DFT results

r2SCAN meta-GGA gives ordered Ga0.5Al0.5P [Pmm2] a total (electronic + ionic) dielectric constant of 10.4.
r2SCAN+D3(BJ)-ATM predicts that ordered CaSe0.8Te0.2 [I4/m] (-1% biaxial strain in the (001) plane) has a total (electronic + ionic) dielectric constant of 11.1.
r2SCAN and r2SCAN+rVV10 predicts that PbC2O4 [P-1] has a total (electronic + ionic) dielectric constant of 12.6.
r2SCAN meta-GGA predicts that cesium strontium vanadium oxide (Cs2SrV4O12) [P4/mmm] has a total (electronic + ionic) dielectric constant of 7.5.